Simulation summary

Compound; Space group; Theory; Remark; Result
TiCdMg2; P4/mmm; PBEsol; -; cell volume (4 atoms) 76.86 Å³
neptunium trifluoride (NpF3); P63/m, #176; PBEsol+U; -; "cell volume 127.3 Å³; number of atoms in the cell 8"
HOF; P212121, #19; vdW-DF-cx; doubtful: it relaxed to a cell whose proportions differ from the given one's by over 8%; "cell volume (Z = 4) 116.0 Å³; volume per atom 9.667 Å³"
Al5W; R32, #155; HSE06; -; cell volume (hexagonal axes, Z = 3) 273.5 Å³
FeAu; R-3m, #166; PBEsol; -; "cell volume (hexagonal axes, Z = 3) 88.72 Å³; volume per atom 14.79 Å³"
ZrHf3CN3; R3m, #160; PET-OMAD-S (machine-learned potential); -; "cell volume (hexagonal axes) 280.7 Å³; number of formula units Z 3"
ZrPtGe; F-43m; PET-MAD-S 1.6 (machine-learned potential); -; "cell volume 235.3 Å³; number of formula units Z 4"
Ti4SiC2S; P-6m2, #187; PET-OMAD-S (machine-learned potential); -; cell volume (Z = 1) 98.82 Å³
Ga2ZnMn5; I4/mmm, #139; MACE-MPA-0 (machine-learned potential); -; "cell volume (Z = 2) 211.1 Å³; volume per atom 13.19 Å³"
Ga3Al2P3As2; Imm2; GFN1-xTB (tight binding); -; "cell volume 447.7 Å³; number of formula units Z 2"
BiKF4; I41/amd, #141; r2SCAN; -; cell volume (24 atoms) 390.5 Å³
ZnBe2Se3; P3m1; r2SCAN; -; "cell volume 114.2 Å³; number of atoms in the cell 6"
CrW3O12; I4mm, #107; LDA; -; "cell volume 421.8 Å³; number of atoms in the cell 32"
AgSiP; R3m, #160; vdW-DF3-opt2; -; "cell volume (hexagonal axes, Z = 3) 185.5 Å³; volume per atom 20.62 Å³"
LaRh3Be2; P6/mmm; r2SCAN; -; cell volume (6 atoms) 88.02 Å³
CmGe26Si26P; R3m, #160; r2SCAN; -; "cell volume (hexagonal axes, 162 atoms) 3507 Å³; volume per atom 21.65 Å³"
MgCd7S6Se2; P3m1; r2SCAN; -; "cell volume 415.5 Å³; number of formula units Z 1; volume per atom 25.97 Å³"
Ru3V; P63/mmc, #194; LDA; -; cell volume (8 atoms) 103.9 Å³
TaZr3CN3; Amm2, #38; PET-MAD-S 1.6 (machine-learned potential); -; cell volume (16 atoms) 191.8 Å³
K2TeSe3; P21/c, #14; r²SCAN+rVV10; -; "cell volume (24 atoms) 827.3 Å³; volume per atom 34.47 Å³"
Ni2ZrSi2; I4/mmm, #139; MACE-MPA-0 (machine-learned potential); -; cell volume (10 atoms) 137.5 Å³
V2NdPbO5; P4/mmm, #123; PET-OMat-S (machine-learned potential); -; cell volume (Z = 1) 122.6 Å³
Sn2RbKO3; R-3m, #166; MACE-MPA-0 (machine-learned potential); -; cell volume (hexagonal axes, Z = 3) 514.8 Å³
Zr2V2N3; C2/m; r2SCAN; -; "cell volume 163.0 Å³; number of atoms in the cell 14"
CdPd3; P63/mmc, #194; r2SCAN; -; "cell volume (Z = 2) 127.4 Å³; volume per atom 15.92 Å³"
GeSi2C2Sn; I-4m2, #119; PBEsol; -; cell volume (12 atoms) 183.7 Å³
TiPBr; P-6m2, #187; r²SCAN+rVV10; -; cell volume (Z = 2) 138.4 Å³
Os2S5; C2/m; TM; -; "cell volume 275.0 Å³; number of atoms in the cell 14; volume per atom 19.64 Å³"
Ge5Si11; P1, #1; HSE06; -; "cell volume 668.8 Å³; number of formula units Z 2; volume per atom 20.90 Å³"
AlGa3Sb4; R3m, #160; PET-OMat-S (machine-learned potential); -; cell volume (hexagonal axes, 24 atoms) 721.8 Å³
ZrCrIr6; P4/mmm; PBEsol; -; cell volume (Z = 1) 115.1 Å³
AuAg2Sn4; C2/m; PET-OMAD-S (machine-learned potential); -; "cell volume 316.2 Å³; number of atoms in the cell 14; volume per atom 22.59 Å³"